First-principles data

We ran r²SCAN on monoclinic AgSbS2 (space group C2/c, monoclinic) and found that its cell volume is 777.0 Å³ and its number of atoms in the cell is 32.

When Pb2SSe (space group R-3m, rhombohedral) is calculated with PET-OMat-S (machine-learned potential), the cell volume (hexagonal axes) is 342.2 Å³, the number of formula units Z is 3 and the volume per atom is 28.52 Å³.

We ran r²SCAN on TlAgZnF6 (space group P-31c, trigonal) and found that its cell volume is 268.7 Å³, its number of atoms in the cell is 18 and its volume per atom is 14.93 Å³.

When MgHfH4 (space group P4/mmm, tetragonal) is calculated with r²SCAN, the cell volume (Z = 1) is 51.36 Å³.

When OsOI2Cl (space group C2/m) is calculated with r2SCAN+rVV10, the cell volume (20 atoms) is 507.0 Å³.

We ran r²SCAN on Pd3Ag2Bi (space group Cmmm, orthorhombic) and found that its cell volume (Z = 2) is 208.4 Å³.

When 2H-YCuO2 (space group P63/mmc) is calculated with PBEsol, the cell volume is 120.4 Å³ and the number of atoms in the cell is 8.

When ScInN2 (space group P4/mmm, tetragonal) is calculated with PBEsol, the cell volume is 47.68 Å³, the number of formula units Z is 1 and the volume per atom is 11.92 Å³.

When Ge3As4 (space group P63, hexagonal) is calculated with PBEsol, the cell volume (Z = 2) is 367.6 Å³ and the volume per atom is 26.26 Å³.

We ran PBEsol on NaB6C (space group Amm2, orthorhombic) and found that its cell volume is 255.6 Å³ and its number of atoms in the cell is 32.

When AlBN2 (space group P-4m2, tetragonal) is calculated with PBEsol, the cell volume is 32.27 Å³ and the number of formula units Z is 1.

When half-Heusler TiIrSn is calculated with r²SCAN, the cell volume is 235.1 Å³ and the number of formula units Z is 4.

When BaI2 (space group P-3m1, trigonal) is calculated with PET-MAD-S 1.6+D3(BJ) (machine-learned potential), the cell volume (3 atoms) is 152.2 Å³.

When chalcopyrite CuAlSe2 (space group I-42d) is calculated with RPBE, the cell volume is 380.2 Å³, the number of atoms in the cell is 16 and the volume per atom is 23.76 Å³.

We ran HSEsol on KLiGeF6 (space group P312) and found that its cell volume is 127.6 Å³ and its number of formula units Z is 1.

We ran PBEsol on Ni7Pt2 (space group P-62m, hexagonal) and found that its cell volume is 106.2 Å³ and its number of atoms in the cell is 9.

When NaS (space group Pm-3m, cubic) is calculated with PET-OMat-S (machine-learned potential), the cell volume is 39.37 Å³, the number of atoms in the cell is 2 and the volume per atom is 19.69 Å³.

When anti-ThCr2Si2-type Er2BiO2 is calculated with SevenNet-l3i5 (machine-learned potential), the cell volume is 200.0 Å³, the number of atoms in the cell is 10 and the volume per atom is 20.00 Å³.

When HoAu2 (space group I4/mmm, tetragonal) is calculated with PET-OMat-S (machine-learned potential), the cell volume (Z = 2) is 125.4 Å³.

When CsBrO3 (space group R3m, rhombohedral) is calculated with r²SCAN, the cell volume (hexagonal axes, Z = 3) is 302.4 Å³.

When GaAl2Sb3 (space group Imm2, orthorhombic) is calculated with MACE-MPA-0 (machine-learned potential), the cell volume is 358.6 Å³ and the number of atoms in the cell is 12.

We ran r²SCAN on MnPtCl6 (space group R-3, rhombohedral) and found that its cell volume (hexagonal axes, 24 atoms) is 529.7 Å³ and its volume per atom is 22.07 Å³.

When PbTe (space group Cmcm, orthorhombic) is calculated with PET-MAD-S 1.6 (machine-learned potential), the cell volume (Z = 4) is 283.7 Å³.

We ran HISS on L12 Mn3Ge (space group Pm-3m, cubic) (remark: doubtful) and found that its cell volume is 70.19 Å³ and its number of formula units Z is 1.